DFT results

We ran G₀W₀@r2SCAN (with r2SCAN's spin-orbit coupling added) on NaSrSb (P-62m) and found that its calculated minimum direct band gap (G0W0+SOC) is 1.84 eV and its calculated E<sub>g</sub>,dir − E<sub>g</sub> (G0W0+SOC) is 0.00 eV.

When GaPO4 (I-4) is calculated with G₀W₀@r2SCAN (with r2SCAN's spin-orbit coupling added), the calculated minimum direct band gap (G0W0+SOC) is 8.90 eV and the calculated E<sub>g</sub>,dir − E<sub>g</sub> (G0W0+SOC) is 0.29 eV.

When K<sub>3</sub>GeO<sub>3</sub>NH<sub>2</sub> (P-1) is calculated with G₀W₀@r2SCAN (with r2SCAN's spin-orbit coupling added), the calculated minimum direct band gap (G0W0+SOC) is 6.26 eV and the calculated E<sub>g</sub>,dir − E<sub>g</sub> (G0W0+SOC) is 0.08 eV.

When anti-Ruddlesden-Popper Sr4Sb2O (I4/mmm) is calculated with G₀W₀@r2SCAN (with r2SCAN's spin-orbit coupling added), the calculated minimum direct band gap (G0W0+SOC) is 2.06 eV and the calculated E<sub>g</sub>,dir − E<sub>g</sub> (G0W0+SOC) is 0.15 eV.

We ran G₀W₀@r2SCAN (with r2SCAN's spin-orbit coupling added) on cubic PtK<sub>2</sub>Br<sub>6</sub> (Fm-3m) and found that its calculated minimum direct band gap (G0W0+SOC) is 3.10 eV and its calculated E<sub>g</sub>,dir − E<sub>g</sub> (G0W0+SOC) is 0.09 eV.

When anti-Ruddlesden-Popper Ba<sub>4</sub>Sb<sub>2</sub>O (I4/mmm) is calculated with G₀W₀@r2SCAN (with r2SCAN's spin-orbit coupling added), the calculated minimum direct band gap (G0W0+SOC) is 1.37 eV and the calculated E<sub>g</sub>,dir − E<sub>g</sub> (G0W0+SOC) is 0.00 eV.

When elpasolite LaLiCs<sub>2</sub>Cl<sub>6</sub> (Fm-3m) is calculated with G₀W₀@r2SCAN (with r2SCAN's spin-orbit coupling added), the calculated minimum direct band gap (G0W0+SOC) is 7.94 eV and the calculated E<sub>g</sub>,dir − E<sub>g</sub> (G0W0+SOC) is 0.00 eV.

We ran G₀W₀@r2SCAN (with r2SCAN's spin-orbit coupling added) on GaTeI (P2<sub>1</sub>/c) and found that its calculated minimum direct band gap (G0W0+SOC) is 2.39 eV and its calculated E<sub>g</sub>,dir − E<sub>g</sub> (G0W0+SOC) is 0.00 eV.